DFT results

| compound | space group | functional | DOS at E_F [per eV per atom] |
|---|---|---|---|
| La2Pt4Sn3Ge | P-4m2 | r2SCAN | 0.53 |
| BaY3Ru | P6_3/mmc | r2SCAN | 0.79 |